r²SCAN with spin–orbit coupling gives Sc2ZrNi9 (P6_3/mmc, hexagonal) a spin magnetisation of 0.08 T. r²SCAN with spin–orbit coupling gives CrPd8Au2 (C2/m, monoclinic) a spin magnetisation of 0.18 T. r²SCAN with spin–orbit coupling gives VFe5Al2 (I4/mmm, tetragonal) a spin magnetisation of 1.26 T. r²SCAN with spin–orbit coupling gives Y2Fe3Ir (P6_3/mmc, hexagonal) a spin magnetisation of 0.77 T. r²SCAN with spin–orbit coupling gives Hf3MnNi12 (P4/mmm, tetragonal) a spin magnetisation of 0.33 T. r²SCAN with spin–orbit coupling gives NiIr4 (R-3m, rhombohedral) a spin magnetisation of 0.13 T. r²SCAN with spin–orbit coupling gives FeNi12Cu3 (P4/mmm, tetragonal) a spin magnetisation of 0.71 T. r²SCAN with spin–orbit coupling gives MnRh2As (Immm, orthorhombic) a spin magnetisation of 0.90 T. r²SCAN with spin–orbit coupling predicts that Mn2VSe6 (C2/m, monoclinic) has a spin magnetisation of 0.43 T. r²SCAN with spin–orbit coupling gives MnCo5 (C2/m, monoclinic) a spin magnetisation of 2.20 T. r²SCAN with spin–orbit coupling gives NbMnNiPt (Pmmm, orthorhombic) a spin magnetisation of 0.39 T. r²SCAN with spin–orbit coupling predicts that MnFe14Ir (Cmmm, orthorhombic) has a spin magnetisation of 2.51 T. r²SCAN with spin–orbit coupling predicts that Sc4CoAu3 (P4/mmm) has a spin magnetisation of 0.06 T. r²SCAN with spin–orbit coupling gives CrMnPt14 (P4/mmm) a spin magnetisation of 0.11 T. r²SCAN with spin–orbit coupling predicts that Hf3TaFe8 (R3m, rhombohedral) has a spin magnetisation of 1.02 T. r²SCAN with spin–orbit coupling gives TaFe5Pt6 (Cmmm) a spin magnetisation of 1.11 T.